Calculated properties

Ni₁₂Zn₉Sn₂Ge (Cm), (001) face, slab: large
functional: r2SCAN
adsorption energy of CO by r2SCAN: -1.11 eV
adsorption energy of HCOO by r2SCAN: -1.11 eV
adsorption energy of CO less that of HCOO by r2SCAN: -0.01 eV